Compound  Space group  System  Functional  Remark  Result
Ca2AlGe  Amm2  -  DFT (r2SCAN)  -  3d-projected local density of states at the Fermi level per eV per calcium atom 0.25; 3p-projected local density of states at the Fermi level per eV per aluminum atom 0.37; 4s-projected local density of states at the Fermi level per eV per germanium atom 0.002; 4p-projected local density of states at the Fermi level per eV per germanium atom 0.18
tetragonal ordered Hf0.8Ti0.2C  I4/m  (001) slab, top layer Hf4TiC5, then Hf4TiC5  DFT (r2SCAN)  -  isotropic part of the surface stress tensor (positive for tension) 3.3 N/m
tetragonal Y2Au3Al4Ge  P-4m2  -  DFT (r2SCAN)  -  C_abs/V of a small sphere in water (400–700 nm) 16 μm²/μm³; C_abs/V of a small sphere in water (700–1350 nm) 6.2 μm²/μm³
tetragonal Ag3Zn2Al  P4/mmm  -  DFT (r2SCAN)  -  average QTAIM atomic volume of Ag 19.1 Å^3; average QTAIM atomic volume of Zn 13.1 Å^3; average QTAIM atomic volume of Al 10.4 Å^3
tetragonal WTi4C5  I4/m  -  MS-PBEl  -  calculated bandgap 0.00 eV
orthorhombic Ba3SiN3H  Cmce  -  r2SCAN shifted to the HSE06 gap  -  calculated energy difference ΔE (absorption onset minus band gap) 0.32 eV; energy at which direct absorption first reaches 10 per micrometre 2.79 eV; linear absorption coefficient (direct transitions, 589 nm) 0.00 per μm; ideal solar cell efficiency for a 0.5 μm thick absorber with direct absorption only 9.0 %
tetragonal La2NiPt4Sb3  P-4m2  -  DFT (r2SCAN)  -  E_form -0.89 eV per atom
rhombohedral Ti3B4C  R-3m  -  DFT (r2SCAN)  -  electrical resistivity at 300 K 6.6 μΩ-cm
In3AlN3As  Cm  on the lattice of In3AlN3P  DFT (PBEsol)  -  lowest zone-center optical phonon frequency (negative if imaginary) 86.74 cm-1
Cu2NiSe2  Ibam  -  DFT (r2SCAN)  -  plasma frequency ωp 2.60 eV; rms Fermi velocity ⟨v_F²⟩^(1/2) 2.39 ×10⁵ m/s; resistivity–mean free path product (ρλ) 19.4 ×10⁻¹⁶ Ω m²; lowest free-carrier plasma energy 2.37 eV; maximum plasma frequency 2.74 eV; ρλ product along the best axis 18.5 ×10⁻¹⁶ Ω m²
monoclinic Hf2TiSe6  C2/m  -  r2SCAN+rVV10  doubtful  lowest zone-center optical phonon frequency (negative if imaginary) -56.45 cm-1
amorphous Zr48Al31Hf21 oxide  -  -  r2SCAN+rVV10  a learned potential made the glass; this method failed its lab check; its conductivities tend to be low  AF thermal conductivity at 300 K 0.947 W/m·K; thermal diffusivity κ/(ρc) at 300 K 0.380 mm²/s
orthorhombic TiTaPt2AlCu3  Pmm2  -1% biaxial strain in the (001) plane  OFR2  -  calculated bandgap 0.00 eV
Cmc21 BaZnF4(010) on I-42d CuBS2(110)  -  -  r2SCAN+rVV10  -  work of interfacial separation 0.26 J/m^2; shortest distance across the interface 2.87 Å; interfacial dipole 0.14 eV
orthorhombic AgSn2TeSe2  Cmc21  -  r2SCAN+rVV10  -  plasma frequency ωp 2.23 eV; rms Fermi velocity ⟨v_F²⟩^(1/2) 3.74 ×10⁵ m/s; resistivity–mean free path product (ρλ) 40.8 ×10⁻¹⁶ Ω m²; lowest free-carrier plasma energy 1.13 eV; maximum plasma frequency 3.01 eV; ρλ product along the best axis 23.8 ×10⁻¹⁶ Ω m²
orthorhombic Sr2OI2  Ibam  -  r2SCAN+rVV10  -  single-axis rms displacement u_rms (Sr, 0 K) 0.047 Å; single-axis rms displacement u_rms (O, 0 K) 0.062 Å; single-axis rms displacement u_rms (I, 0 K) 0.048 Å